Simulation summary

formula & space group & system & method & remark & result \\
\hline
Ga$_{3}$IrMg$_{2}$ & R$\bar{3}$m & - & r2SCAN & - & DOS at the Fermi level (SOC included) 0.34 per eV per atom \\
Cu$_{6}$NaSe$_{4}$ & R$\bar{3}$m & - & r2SCAN & - & density of states at the Fermi level 0.34 per eV per atom \\
Cd$_{2}$ZnMgTeSe$_{3}$ & Cm & - & r2SCAN & - & mass density 5.000 g/cm3; average nearest-neighbour interatomic distance 2.565 Å; unit-cell edge length a 14.36 Å; unit-cell edge length b 4.288 Å; lattice parameter c 7.434 Å; interaxial angle β in the conventional cell 99.79 deg \\
K2SrNb5SbCl18 & P1 & - & HSE06 & - & calculated minimum direct band gap 1.62 eV; calculated band gap including spin-orbit coupling 1.58 eV; mass density 3.01 g/cm3; energy above the lowest-energy combination of other phases 75 meV per atom \\
LiNi2Si & Fm-3m & - & r2SCAN & - & Ni-3d N(E$_{F}$) per eV per Ni atom 0.72; Si-3p N(E$_{F}$) per eV per Si atom 0.44 \\
SnCr$_{4}$S$_{8}$ & F$\bar{4}$3m & (0 0 1) face, 10.0-Å-thick slab & PBEsol+DMFT & - & largest persistent d-electron local moment in the paramagnet 3.101 μB; largest equal-time local magnetic moment of any d shell 3.327 μB \\
Ba4TeSeS2 & P2/m, no. 10 & T/K = 600 & r2SCAN+rVV10 & - & lattice thermal conductivity κ$_{L}$ 1.6 W/(m·K); lattice contribution to thermal conductivity in the isotopically pure limit 1.6 W/(m·K); lattice thermal conductivity at a grain size of 100 nm 1.2 W/(m·K); phononic thermal diffusivity 1.4 mm²/s; volumetric heat capacity at constant volume 1.14 MJ/(m³ K); specific-heat-weighted anharmonic phonon linewidth in percent of frequency 5.0 \\
NiPdPtFe & I$\bar{4}$m2 & (1 0 0) face, 5.7-Å-thick slab & PBEsol+DMFT & - & calculated band-gap energy 0.00 eV \\
Eu$_{2}$CsI$_{5}$ & P2$_{1}$/c & - & r2SCAN+rVV10 & - & onset of opposite-spin states below the top of the valence band 2.36 eV; energy separation between the spin-up and spin-down conduction band minima 0.43 eV \\
Bi$_{4}$Sr$_{3}$BaCs$_{4}$ & I$\bar{4}$2m & - & PBEsol & - & speed of sound (shear waves, polycrystal) 1.131 km/s; θ$_{D}$^el 102.4 K \\
Ca$_{2}$Te$_{2}$O$_{7}$ & Cm & - & r2SCAN & - & electron density-of-states effective mass 2.2 m_e; N$_{C}$ (300 K) 8.3e+19 per cm³; energy separation between the two lowest conduction bands 1.37 eV; hole mass 3.7 m_e; hole DOS mass m$_{dh}$ 5.5 m_e; VB effective density of states at room temperature 3.3e+20 per cm³ \\
Pt3InO6 & Cmmm & - & r2SCAN & - & main component V$_{zz}$ of the EFG tensor at In -4.62 ×10²¹ V/m²; EFG asymmetry parameter η at the In site 0.86; In quadrupolar coupling magnitude 86.2 MHz; highest NQR transition frequency for In 13.5 MHz \\
SrMnGeO5 & P63/mmc & - & r2SCAN+U & - & magnetization M 0.00 μ_B/atom \\
orthorhombic Cu$_{2}$HgSiSe$_{4}$(110) grown on hexagonal ZnO(10$\bar{1}$0) & - & - & r2SCAN+rVV10 with HSE06 band edges & - & valence band offset (Cu$_{2}$HgSiSe$_{4}$ relative to ZnO) 1.88 eV; conduction band offset (Cu$_{2}$HgSiSe$_{4}$ relative to ZnO) 0.40 eV \\
ScAuBaTe$_{3}$ & P2$_{1}$/m & - & r2SCAN+rVV10 & - & hole effective mass along the b axis 0.16 m_e; hole mass 15° off [101] 0.72 m_e; hole mass 7° off [10$\bar{1}$] 1.6 m_e \\
AlNbZrC & P6$_{3}$mc & - & r2SCAN & - & density of states at the Fermi level 0.31 per eV per atom \\
Ti2Rh3In2 & R-3m & - & r2SCAN & - & ⟨V$_{Bader}$⟩(Ti) 10.0 Å^3; ⟨V$_{Bader}$⟩(Rh) 20.0 Å^3; ⟨V$_{Bader}$⟩(In) 19.9 Å^3 \\
Y$_{5}$N & R$\bar{3}$m & - & r2SCAN & - & mean atomic volume 27.2 Å3/atom \\
Cu3Ge & Fm-3m & - & r2SCAN & elastically unstable & mass density 8.78 g/cm3 \\
A-site-ordered perovskite Mn$_{4}$Cu$_{3}$GdO$_{12}$ & - & Gd-155 Mossbauer data & r2SCAN & - & Gd Mössbauer isomer shift with respect to a source in SmPd$_{3}$ 0.64 mm/s; Mössbauer quadrupole coupling of gadolinium 0.00 mm/s \\
NiTiSc & Pnma & - & r2SCAN & - & Im ε$_{inter}$ at ħω = 3 eV 17; Im ε$_{inter}$ at ħω = 5 eV 6.6 \\
Zr3O3N2 & Cmc21 & - & r2SCAN & - & centroid of the Zr-projected phonon DOS 224 1/cm; centroid of the O-projected phonon DOS 422 1/cm; centroid of the N-projected phonon DOS 512 1/cm \\
tricobalt nitride & P6$_{3}$22 & - & HSE06 & - & DOS near E$_{F}$ (about ±0.2 eV) 0.228 states/eV per atom; spin polarisation near the Fermi level -83.44 %; maximum site-projected spin moment 2.148 μB \\
Mn$_{6}$SrO$_{12}$ & C2/m & - & r2SCAN+U & - & modulus of elasticity in shear 56.9 GPa; elastic modulus 150 GPa; Poisson's coefficient ν 0.32; mass density 4.89 g/cm3; bulk modulus under hydrostatic loading 125 GPa; universal anisotropy index (5G_V/G$_{R}$ + K$_{V}$/K$_{R}$ − 6) 1.3 \\
β-gallium sesquioxide & C2/m & Co interstitial & r2SCAN with HSE06 band edges & further charges may be stable & zero-phonon energy for electron capture at a centre of charge +3 2.58 eV; classical ΔE$_{b}$ for nonradiative electron capture at charge +3 0.84 eV; emission peak energy for radiative electron capture in charge state +3 1.71 eV \\
BiCdBF$_{10}$ & P2$_{1}$/c & - & r2SCAN shifted to the HSE06 gap & - & energy at which direct absorption first reaches 1 per micrometre 5.02 eV; calculated optical absorption onset relative to E$_{g}$ 0.34 eV; energy at which direct absorption first reaches 10 per micrometre 5.42 eV; direct optical absorption coefficient α at λ = 589 nm 0.00 per μm; photovoltaic efficiency limit of a 0.5 μm film from direct optical transitions 0.0 % \\
SnSc & Cmcm & - & r2SCAN & - & Sc-3d N(E$_{F}$) per eV per Sc atom 0.83; Sn-5s N(E$_{F}$) per eV per Sn atom 0.005; Sn-5p N(E$_{F}$) per eV per Sn atom 0.26 \\
Tl$_{3}$ClBr$_{2}$ & Immm & - & PET-OMAD-S (machine-learned potential) & - & formation energy -0.90 eV/atom \\
NaCs$_{2}$C$_{6}$N$_{9}$ & P6$_{3}$/m & - & r2SCAN & - & centroid of the Cs-projected phonon DOS 53 1/cm; centroid of the Na-projected phonon DOS 183 1/cm; centroid of the C-projected phonon DOS 833 1/cm; centroid of the N-projected phonon DOS 557 1/cm \\
IrNi$_{2}$Ba$_{2}$ & R$\bar{3}$m & - & r2SCAN+rVV10 & - & formation energy -0.14 eV/atom \\
TaSeS & R$\bar{3}$m & 2:2 superlattice & r2SCAN+D3(BJ) & - & mean atomic volume 21.1 Å3/atom \\
AlCo$_{4}$Fe$_{5}$ & P4/mmm & - & r2SCAN & - & mean atomic volume 11.6 Å3/atom \\